Simulation summary

wurtzite ZnTe (P63mc) by DFT (PBE) => unit-cell volume (4 atoms) 118.3 Å³
VFe3N (P4/mmm) by DFT (LDA) (remark: doubtful) => unit-cell volume (5 atoms) 49.36 Å³, volume per atom 9.872 Å³
Ba8Sr8ThTi15O48 (Imm2) by r2SCANh => unit-cell volume 2042 Å³, number of formula units Z 2
CsAg2Cl3 (Immm) by MS1 => unit-cell volume (12 atoms) 354.4 Å³